## Ni8Al3B (P422)
LAK results
remark: doubtful: it includes the strain energy of another functional's geometry
E_form: -0.1 eV atom⁻¹

## Zr3Ir2PdIn2Al (Amm2)
r²SCAN results
DOS at EF: 0.32 per eV per atom

## stannite-type CuZn2GaS4, holes
HSE06 + spin-orbit coupling results
Seebeck coefficient at 600 K and a carrier concentration of 1e+18 cm⁻³: 695 μV K⁻¹
Seebeck coefficient at 600 K and a carrier concentration of 1e+19 cm⁻³: 497 μV K⁻¹
Seebeck coefficient at 600 K and a carrier concentration of 1e+20 cm⁻³: 305 μV K⁻¹
Seebeck coefficient at 600 K and a carrier concentration of 1e+21 cm⁻³: 137 μV K⁻¹

## Sb2Po2Te (C2/m)
r2SCAN+rVV10 results
E_form: -0.1 eV atom⁻¹